1. K2MnU3O11 (R-3c): r2SCAN+U root mean square atomic displacement (K, ∥ c, 298 K) 0.115 Å, root mean square atomic displacement (K, ⊥ c, 298 K) 0.117 Å, root mean square atomic displacement (Mn, ∥ c, 298 K) 0.082 Å, root mean square atomic displacement (Mn, ⊥ c, 298 K) 0.090 Å, root mean square atomic displacement (U, ∥ c, 298 K) 0.068 Å, root mean square atomic displacement (U, ⊥ c, 298 K) 0.061 Å
2. Ag2MgSiTe4 (I-42m): r2SCAN+rVV10 root mean square atomic displacement (Ag, ∥ c, 298 K) 0.184 Å, root mean square atomic displacement (Ag, ⊥ c, 298 K) 0.188 Å, root mean square atomic displacement (Mg, ∥ c, 298 K) 0.169 Å, root mean square atomic displacement (Mg, ⊥ c, 298 K) 0.145 Å, root mean square atomic displacement (Si, ∥ c, 298 K) 0.115 Å, root mean square atomic displacement (Si, ⊥ c, 298 K) 0.117 Å
3. MgCdZn2Se4 (I-42m): r2SCAN+rVV10 root mean square atomic displacement (Mg, ∥ c, 298 K) 0.115 Å, root mean square atomic displacement (Mg, ⊥ c, 298 K) 0.121 Å, root mean square atomic displacement (Cd, ∥ c, 298 K) 0.125 Å, root mean square atomic displacement (Cd, ⊥ c, 298 K) 0.130 Å, root mean square atomic displacement (Zn, ∥ c, 298 K) 0.121 Å, root mean square atomic displacement (Zn, ⊥ c, 298 K) 0.121 Å
4. VO(OH)2 (C2/c): r2SCAN+U+rVV10 √⟨u_a²⟩ of H at 298 K 0.141 Å, r.m.s. amplitude of vibration of hydrogen parallel to the b axis at 298 K 0.129 Å, root mean square atomic displacement (H, ∥ c, 298 K) 0.145 Å
5. Ba2ZnB6O12 (P-1): r²SCAN √⟨u_a²⟩ of B at 298 K 0.088 Å, r.m.s. amplitude of vibration of boron parallel to the b axis at 298 K 0.087 Å, root mean square atomic displacement (B, ∥ c, 298 K) 0.124 Å, √⟨u_a²⟩ of O at 298 K 0.092 Å, r.m.s. amplitude of vibration of oxygen parallel to the b axis at 298 K 0.091 Å, root mean square atomic displacement (O, ∥ c, 298 K) 0.156 Å
6. brownmillerite Ca2MnFeO5: r2SCAN+U √⟨u_a²⟩ of Ca at 298 K 0.094 Å, r.m.s. amplitude of vibration of calcium parallel to the b axis at 298 K 0.078 Å, root mean square atomic displacement (Ca, ∥ c, 298 K) 0.086 Å, √⟨u_a²⟩ of Mn at 298 K 0.055 Å, r.m.s. amplitude of vibration of manganese parallel to the b axis at 298 K 0.083 Å, root mean square atomic displacement (Mn, ∥ c, 298 K) 0.056 Å
7. BaTb2PdO5 (P4/mbm): r²SCAN root mean square atomic displacement (O, ∥ c, 298 K) 0.084 Å, root mean square atomic displacement (O, ⊥ c, 298 K) 0.091 Å
8. Sr5NbN5 (Pbcm): r²SCAN √⟨u_a²⟩ of Sr at 298 K 0.087 Å, r.m.s. amplitude of vibration of strontium parallel to the b axis at 298 K 0.091 Å, root mean square atomic displacement (Sr, ∥ c, 298 K) 0.089 Å, √⟨u_a²⟩ of Nb at 298 K 0.070 Å, r.m.s. amplitude of vibration of niobium parallel to the b axis at 298 K 0.066 Å, root mean square atomic displacement (Nb, ∥ c, 298 K) 0.067 Å
9. HfAl4C4 (P-3m1): r²SCAN root mean square atomic displacement (Hf, ∥ c, 298 K) 0.054 Å, root mean square atomic displacement (Hf, ⊥ c, 298 K) 0.053 Å, root mean square atomic displacement (Al, ∥ c, 298 K) 0.061 Å, root mean square atomic displacement (Al, ⊥ c, 298 K) 0.064 Å, root mean square atomic displacement (C, ∥ c, 298 K) 0.061 Å, root mean square atomic displacement (C, ⊥ c, 298 K) 0.062 Å
10. La4N2Te3 (C2/m): r2SCAN+rVV10 √⟨u_a²⟩ of La at 298 K 0.095 Å, r.m.s. amplitude of vibration of lanthanum parallel to the b axis at 298 K 0.092 Å, root mean square atomic displacement (La, ∥ c, 298 K) 0.092 Å, √⟨u_a²⟩ of N at 298 K 0.100 Å, r.m.s. amplitude of vibration of nitrogen parallel to the b axis at 298 K 0.098 Å, root mean square atomic displacement (N, ∥ c, 298 K) 0.093 Å
11. Nb2BN (Cmcm): r²SCAN √⟨u_a²⟩ of Nb at 298 K 0.049 Å, r.m.s. amplitude of vibration of niobium parallel to the b axis at 298 K 0.048 Å, root mean square atomic displacement (Nb, ∥ c, 298 K) 0.048 Å, √⟨u_a²⟩ of B at 298 K 0.058 Å, r.m.s. amplitude of vibration of boron parallel to the b axis at 298 K 0.069 Å, root mean square atomic displacement (B, ∥ c, 298 K) 0.057 Å
12. Sr3CoRuO6 (C2/c): r2SCAN+U √⟨u_a²⟩ of Ru at 298 K 0.058 Å, r.m.s. amplitude of vibration of ruthenium parallel to the b axis at 298 K 0.059 Å, root mean square atomic displacement (Ru, ∥ c, 298 K) 0.059 Å, √⟨u_a²⟩ of O at 298 K 0.084 Å, r.m.s. amplitude of vibration of oxygen parallel to the b axis at 298 K 0.086 Å, root mean square atomic displacement (O, ∥ c, 298 K) 0.089 Å
13. C4H4CoN2O6V2 (C2/c): r2SCAN+rVV10 √⟨u_a²⟩ of N at 298 K 0.100 Å, r.m.s. amplitude of vibration of nitrogen parallel to the b axis at 298 K 0.109 Å, root mean square atomic displacement (N, ∥ c, 298 K) 0.129 Å, √⟨u_a²⟩ of H at 298 K 0.186 Å, r.m.s. amplitude of vibration of hydrogen parallel to the b axis at 298 K 0.146 Å, root mean square atomic displacement (H, ∥ c, 298 K) 0.276 Å
14. BaSrSiS4 (P21/m): r2SCAN+rVV10 √⟨u_a²⟩ of Si at 298 K 0.101 Å, r.m.s. amplitude of vibration of silicon parallel to the b axis at 298 K 0.105 Å, root mean square atomic displacement (Si, ∥ c, 298 K) 0.097 Å, √⟨u_a²⟩ of S at 298 K 0.121 Å, r.m.s. amplitude of vibration of sulfur parallel to the b axis at 298 K 0.145 Å, root mean square atomic displacement (S, ∥ c, 298 K) 0.111 Å
15. Bi5Fe2O12 (C2/m): r2SCAN+U √⟨u_a²⟩ of O at 298 K 0.093 Å, r.m.s. amplitude of vibration of oxygen parallel to the b axis at 298 K 0.093 Å, root mean square atomic displacement (O, ∥ c, 298 K) 0.101 Å
16. BaVTeO6 (P-31c): r²SCAN root mean square atomic displacement (O, ∥ c, 298 K) 0.100 Å, root mean square atomic displacement (O, ⊥ c, 298 K) 0.097 Å